First-principles data

* Y$_2$CaSi$_2$S$_8$ (space group Cc): r²SCAN density of states effective mass for electrons 7.8 m_0, effective density of states in the conduction band at 300 K 5.5e+20 cm^-3, energy separation between the two lowest conduction bands 0.00 eV, effective hole mass 6.1 m_0, m$_h$* (DOS) 8.8 m_0, effective density of states at the valence band edge at 300 K 6.6e+20 cm^-3
* K6TlF12 (space group R-3): r²SCAN density of states effective mass for electrons 6.5 m_0, effective density of states in the conduction band at 300 K 4.1e+20 cm^-3, CB1–CB2 separation within the CBM spin channel 0.00 eV, spin splitting between the conduction band edges 3.31 eV, effective hole mass 16 m_0, m$_h$* (DOS) 18 m_0
* Bi$_2$O$_3$ (space group Pbcn): r²SCAN density of states effective mass for electrons 0.61 m_0, effective density of states in the conduction band at 300 K 1.2e+19 cm^-3, energy separation between the two lowest conduction bands 0.39 eV, effective hole mass 1.8 m_0, m$_h$* (DOS) 3.5 m_0, effective density of states at the valence band edge at 300 K 1.6e+20 cm^-3
* MgGeBr$_4$ (space group R$\bar{3}$m): r²SCAN+rVV10 density of states effective mass for electrons 0.55 m_0, effective density of states in the conduction band at 300 K 1e+19 cm^-3, energy separation between the two lowest conduction bands 0.92 eV, effective hole mass 1.9 m_0, m$_h$* (DOS) 7.4 m_0, effective density of states at the valence band edge at 300 K 5.1e+20 cm^-3
* RbLiCuF6 (space group Imma): r²SCAN density of states effective mass for electrons 1.5 m_0, effective density of states in the conduction band at 300 K 4.4e+19 cm^-3, CB1–CB2 separation within the CBM spin channel 0.27 eV, effective hole mass 16 m_0, m$_h$* (DOS) 14 m_0, effective density of states at the valence band edge at 300 K 1.3e+21 cm^-3
* PaNa$_2$Cl$_6$ (space group P4$_2$/mnm): r²SCAN+rVV10 density of states effective mass for electrons 21 m_0, effective density of states in the conduction band at 300 K 2.4e+21 cm^-3, CB1–CB2 separation within the CBM spin channel 0.00 eV, spin splitting between the conduction band edges 0.32 eV, m$_h$* (DOS) 24 m_0, effective density of states at the valence band edge at 300 K 3e+21 cm^-3
* MnP$_2$O$_8$ (space group C2/c): r²SCAN+U density of states effective mass for electrons 5.2 m_0, effective density of states in the conduction band at 300 K 2.9e+20 cm^-3, CB1–CB2 separation within the CBM spin channel 0.01 eV, effective hole mass 14 m_0, m$_h$* (DOS) 14 m_0, effective density of states at the valence band edge at 300 K 1.4e+21 cm^-3
* Ca2SnSe4 (space group Pbam): r²SCAN+rVV10 density of states effective mass for electrons 0.30 m_0, effective density of states in the conduction band at 300 K 4e+18 cm^-3, energy separation between the two lowest conduction bands 1.71 eV, effective hole mass 1.0 m_0, m$_h$* (DOS) 3.6 m_0, effective density of states at the valence band edge at 300 K 1.7e+20 cm^-3
* RbHg2InF8 (space group P-1): r²SCAN density of states effective mass for electrons 0.62 m_0, effective density of states in the conduction band at 300 K 1.2e+19 cm^-3, energy separation between the two lowest conduction bands 1.94 eV, effective hole mass 2.4 m_0, m$_h$* (DOS) 3.1 m_0, effective density of states at the valence band edge at 300 K 1.4e+20 cm^-3
* FeTlRb$_2$F$_6$ (space group P2$_1$/c): r²SCAN+U density of states effective mass for electrons 42 m_0, effective density of states in the conduction band at 300 K 6.9e+21 cm^-3, CB1–CB2 separation within the CBM spin channel 0.00 eV, effective hole mass 1.5 m_0, m$_h$* (DOS) 2.8 m_0, effective density of states at the valence band edge at 300 K 1.2e+20 cm^-3
* PtPdS$_2$ (space group Pmmm): r²SCAN density of states effective mass for electrons 0.89 m_0, effective density of states in the conduction band at 300 K 2.1e+19 cm^-3, energy separation between the two lowest conduction bands 1.74 eV, effective hole mass 0.67 m_0, m$_h$* (DOS) 1.7 m_0, effective density of states at the valence band edge at 300 K 5.3e+19 cm^-3
* AlBaSi$_5$O$_2$N$_7$ (space group P1): r²SCAN density of states effective mass for electrons 0.56 m_0, effective density of states in the conduction band at 300 K 1e+19 cm^-3, energy separation between the two lowest conduction bands 0.33 eV, effective hole mass 1.9 m_0, m$_h$* (DOS) 2.0 m_0, effective density of states at the valence band edge at 300 K 7.1e+19 cm^-3
* OsPrH$_5$ (space group Cmcm): r²SCAN density of states effective mass for electrons 3.3 m_0, effective density of states in the conduction band at 300 K 1.5e+20 cm^-3, energy separation between the two lowest conduction bands 0.57 eV, effective hole mass 1.5 m_0, m$_h$* (DOS) 5.0 m_0, effective density of states at the valence band edge at 300 K 2.8e+20 cm^-3
* Tl5I2Br3 (space group C2/m): r²SCAN+rVV10 density of states effective mass for electrons 0.33 m_0, effective density of states in the conduction band at 300 K 4.8e+18 cm^-3, energy separation between the two lowest conduction bands 1.03 eV, effective hole mass 0.57 m_0, m$_h$* (DOS) 0.87 m_0, effective density of states at the valence band edge at 300 K 2.1e+19 cm^-3
* Fr2TlYI6 (space group Fm-3m): r²SCAN+rVV10 density of states effective mass for electrons 2.2 m_0, effective density of states in the conduction band at 300 K 8.4e+19 cm^-3, energy separation between the two lowest conduction bands 0.09 eV, effective hole mass 0.71 m_0, m$_h$* (DOS) 1.6 m_0, effective density of states at the valence band edge at 300 K 5.2e+19 cm^-3
* LiNbO3-type SnMnO$_3$: r²SCAN+U density of states effective mass for electrons 0.28 m_0, effective density of states in the conduction band at 300 K 3.6e+18 cm^-3, CB1–CB2 separation within the CBM spin channel 3.48 eV, effective hole mass 4.1 m_0, m$_h$* (DOS) 5.2 m_0, effective density of states at the valence band edge at 300 K 3e+20 cm^-3
* C$_{20}$H$_{13}$ClS (space group P$\bar{1}$): r²SCAN+rVV10 density of states effective mass for electrons 2.8 m_0, effective density of states in the conduction band at 300 K 1.2e+20 cm^-3, energy separation between the two lowest conduction bands 0.02 eV, effective hole mass 2.4 m_0, m$_h$* (DOS) 3.0 m_0, effective density of states at the valence band edge at 300 K 1.3e+20 cm^-3
* Mo$_2$RuSe$_4$ (space group P$\bar{1}$): r²SCAN density of states effective mass for electrons 1.0 m_0, effective density of states in the conduction band at 300 K 2.6e+19 cm^-3, energy separation between the two lowest conduction bands 0.42 eV, effective hole mass 1.0 m_0, m$_h$* (DOS) 1.4 m_0, effective density of states at the valence band edge at 300 K 4.2e+19 cm^-3
* C$_{23}$H$_{28}$N$_2$O$_5$ (space group C2): r²SCAN+rVV10 density of states effective mass for electrons 2.3 m_0, effective density of states in the conduction band at 300 K 8.6e+19 cm^-3, energy separation between the two lowest conduction bands 0.22 eV, effective hole mass 7.3 m_0, m$_h$* (DOS) 8.4 m_0, effective density of states at the valence band edge at 300 K 6.1e+20 cm^-3
* Cs$_{6}$O(AsO$_{4}$)Br (space group F$\bar{4}$3m): r²SCAN+rVV10 density of states effective mass for electrons 0.40 m_0, effective density of states in the conduction band at 300 K 6.3e+18 cm^-3, energy separation between the two lowest conduction bands 0.86 eV, effective hole mass 9.9 m_0, m$_h$* (DOS) 25 m_0, effective density of states at the valence band edge at 300 K 3.1e+21 cm^-3
* C$_{14}$H$_{11}$CrNO$_2$ (space group P$\bar{1}$): r²SCAN+rVV10 density of states effective mass for electrons 9.3 m_0, effective density of states in the conduction band at 300 K 7.1e+20 cm^-3, energy separation between the two lowest conduction bands 0.02 eV, effective hole mass 29 m_0, m$_h$* (DOS) 16 m_0, effective density of states at the valence band edge at 300 K 1.6e+21 cm^-3
* Cu$_2$P$_7$ (space group C2/m): r²SCAN density of states effective mass for electrons 1.1 m_0, effective density of states in the conduction band at 300 K 2.8e+19 cm^-3, energy separation between the two lowest conduction bands 0.16 eV, effective hole mass 0.58 m_0, m$_h$* (DOS) 0.57 m_0, effective density of states at the valence band edge at 300 K 1.1e+19 cm^-3
* GaBiSe$_3$ (space group P2$_1$/m): r²SCAN+rVV10 density of states effective mass for electrons 0.61 m_0, effective density of states in the conduction band at 300 K 1.2e+19 cm^-3, energy separation between the two lowest conduction bands 0.52 eV, effective hole mass 0.69 m_0, m$_h$* (DOS) 1.5 m_0, effective density of states at the valence band edge at 300 K 4.7e+19 cm^-3
* C16H4N2S2F6 (space group P-1): r²SCAN+rVV10 density of states effective mass for electrons 8.3 m_0, effective density of states in the conduction band at 300 K 6e+20 cm^-3, energy separation between the two lowest conduction bands 0.73 eV, effective hole mass 9.7 m_0, m$_h$* (DOS) 10 m_0, effective density of states at the valence band edge at 300 K 8.2e+20 cm^-3